α-thorium dicarbide (C2/c, #15)
functional: RPBE
unit cell volume: 191.0 Å³
number of atoms in the cell: 12

AgNaC$_{2}$ (P4/mmm, #123)
functional: r²SCAN
unit cell volume: 73.09 Å³
number of formula units Z: 1

arsenic trisulfide (Pnma, #62)
functional: PET-OMat-S+D3(BJ) (machine-learned potential)
unit cell volume (Z = 4): 420.3 Å³
volume per atom: 21.02 Å³

CuGePO (R3m, #160)
functional: DFT-LDA
unit cell volume (hexagonal axes): 181.8 Å³
number of formula units Z: 3
volume per atom: 15.15 Å³

Mo$_{4}$Ti$_{3}$ZrGe$_{4}$ (Pm, #6)
functional: r²SCAN
unit cell volume: 195.0 Å³
number of atoms in the cell: 12

Zr$_{2}$CaPbO$_{6}$ (P4/mmm, #123)
functional: r2SCAN+rVV10
unit cell volume: 140.3 Å³
number of formula units Z: 1

Li$_{2}$TeI$_{6}$ (P$\bar{3}$1m, #162)
functional: rVV10
unit cell volume (Z = 1): 315.4 Å³

GaLa$_{2}$Si (Pmc2$_{1}$, #26)
functional: MACE-MPA-0 (machine-learned potential)
unit cell volume (8 atoms): 211.0 Å³